Simulation summary

Al3Cu2NiHf3 (space group P-62m) | DFT-r2SCAN | occupation n_5d per Hf atom: 3.1 | occupied Hf 5d band centre relative to E_F: -2.20 eV | occupation n_3d per Ni atom: 8.8 | occupied Ni 3d band centre relative to E_F: -2.48 eV | occupation n_3d per Cu atom: 9.6 | occupied Cu 3d band centre relative to E_F: -3.72 eV
C16H12CdN2O8 (space group P2/c) | r2SCAN+rVV10 | occupation n_2p per N atom: 3.0 | occupied N 2p band centre relative to the VBM: -6.35 eV | occupation n_1s per H atom: 0.7 | occupied H 1s band centre relative to the VBM: -5.73 eV | occupation n_4d per Cd atom: 10 | occupied Cd 4d band centre relative to the VBM: -5.76 eV
CaPdBi (space group Pnma) | DFT-r2SCAN | occupation n_4d per Pd atom: 9.5 | occupied Pd 4d band centre relative to E_F: -2.87 eV | occupation n_6s per Bi atom: 1.8 | occupied Bi 6s band centre relative to E_F: -11.25 eV | occupation n_6p per Bi atom: 4.1 | occupied Bi 6p band centre relative to E_F: -2.76 eV
Sb2Se3 (space group P2_1/c) | r2SCAN+rVV10 | occupation n_5s per Sb atom: 1.8 | occupied Sb 5s band centre relative to the VBM: -8.43 eV | occupation n_5p per Sb atom: 2.6 | occupation n_4p per Se atom: 4.4 | occupied Se 4p band centre relative to the VBM: -2.39 eV
Ti2VO7P (space group P1) | r2SCAN+U | occupation n_3d per Ti atom: 2.0 | occupied Ti 3d band centre relative to the VBM: -4.62 eV | occupation n_3d per V atom: 3.4 | occupied V 3d band centre relative to the VBM: -1.09 eV | occupation n_3p per P atom: 1.0 | occupied P 3p band centre relative to the VBM: -8.32 eV
SmCoSe2O6Cl (space group P-1) | r2SCAN+U | occupation n_3p per Cl atom: 5.6 | occupied Cl 3p band centre relative to the VBM: -2.08 eV | occupation n_2p per O atom: 4.9 | occupied O 2p band centre relative to the VBM: -2.99 eV
HfCuRbTe2S (space group Cmcm) | r2SCAN+rVV10 | occupation n_4p per Rb atom: 6.0 | occupied Rb 4p band centre relative to the VBM: -11.85 eV | occupation n_3d per Cu atom: 9.7 | occupied Cu 3d band centre relative to the VBM: -2.68 eV | occupation n_5d per Hf atom: 2.8 | occupation n_5s per Te atom: 1.8
YGa2 (space group I41/amd) | DFT-r2SCAN | occupation n_4d per Y atom: 2.0 | occupied Y 4d band centre relative to E_F: -1.96 eV | occupation n_4s per Ga atom: 0.9 | occupied Ga 4s band centre relative to E_F: -7.22 eV | occupation n_4p per Ga atom: 2.4 | occupied Ga 4p band centre relative to E_F: -2.83 eV
PtLaSr2 (space group Amm2) | DFT-r2SCAN | occupation n_5d per La atom: 2.4 | occupied La 5d band centre relative to E_F: -2.21 eV | occupation n_4f per La atom: 0.2 | occupied La 4f band centre relative to E_F: -2.50 eV | occupation n_5d per Pt atom: 9.1 | occupied Pt 5d band centre relative to E_F: -3.44 eV
C17H13NO (space group P-1) | r2SCAN+rVV10 | occupation n_2p per C atom: 2.8 | occupied C 2p band centre relative to the VBM: -4.93 eV | occupation n_1s per H atom: 0.7 | occupied H 1s band centre relative to the VBM: -6.07 eV | occupation n_2p per O atom: 4.7 | occupied O 2p band centre relative to the VBM: -3.01 eV
Bi4Au3La3 (space group I-43d) | r2SCAN+rVV10 | occupation n_5d per La atom: 2.1 | occupied La 5d band centre relative to the VBM: -2.31 eV | occupation n_4f per La atom: 0.2 | occupied La 4f band centre relative to the VBM: -1.61 eV | occupation n_5d per Au atom: 9.6 | occupied Au 5d band centre relative to the VBM: -4.80 eV
Ga9Cu2La3 (space group Immm) | DFT-r2SCAN | occupation n_4s per Ga atom: 1.1 | occupied Ga 4s band centre relative to E_F: -6.54 eV | occupation n_4p per Ga atom: 2.1 | occupied Ga 4p band centre relative to E_F: -3.16 eV
CuCaSr (space group Cmcm) | DFT-r2SCAN | occupation n_3d per Cu atom: 9.9 | occupied Cu 3d band centre relative to E_F: -2.98 eV
Mn4VNb5 (space group P4/mmm) | DFT-r2SCAN | occupation n_4d per Nb atom: 4.3 | occupied Nb 4d band centre relative to E_F: -2.59 eV | occupation n_3d per V atom: 3.9 | occupied V 3d band centre relative to E_F: -1.53 eV | occupation n_3d per Mn atom: 5.9 | occupied Mn 3d band centre relative to E_F: -1.87 eV
PbCuHo (space group P6_3/mmc) | DFT-r2SCAN | occupation n_5d per Ho atom: 2.1 | occupied Ho 5d band centre relative to E_F: -2.39 eV | occupation n_3d per Cu atom: 9.7 | occupied Cu 3d band centre relative to E_F: -3.18 eV | occupation n_6s per Pb atom: 1.5 | occupied Pb 6s band centre relative to E_F: -9.47 eV
GaIrRh6 (space group P4/mmm) | DFT-r2SCAN | occupation n_4p per Ga atom: 2.2 | occupied Ga 4p band centre relative to E_F: -4.06 eV